Formula	Symmetry	System	Method	Remark	Result
amorphous HfSiO4	-	interstitial Fe	DFT-HSE06	this method failed its lab check; a learned potential made the glass	site-to-site standard deviation of the ε(+3/+2) transition level relative to the valence band maximum 0.50 eV; site-to-site standard deviation of the ε(+2/+1) transition level relative to the valence band maximum 0.34 eV; site-to-site standard deviation of the ε(+1/0) transition level relative to the valence band maximum 0.24 eV
Zr$_6$TiSb$_2$	P$\bar{6}$2m, hexagonal	-	DFT-r2SCAN	-	total DOS at the Fermi energy calculated with SOC 0.51 per eV per atom